Simulation summary

With optB88-vdW, we obtain for an Ir dopant on a Rh site in RhScTi (No. 129) (1 in 8) a DOS within ~0.4 eV of EF of 1.008 states/eV per atom. Calculations on a Zr dopant on a Hf site in Hf₆O (No. 148) (1 in 24) with r²SCAN+SOC yield a DOS within ~0.4 eV of EF of 0.521 states/eV per atom. Calculations on an Ag dopant on a Pd site (8-fold site) in Al₂Mg₃Pd₄ (No. 164) (1 in 16) with N12 yield a DOS within ~0.4 eV of EF of 0.365 states/eV per atom. Calculations on a Cl dopant on an As site (8-fold site) in As₂W (No. 12) (1 in 24) with r²SCAN-L yield a DOS within ~0.4 eV of EF of 0.411 states/eV per atom.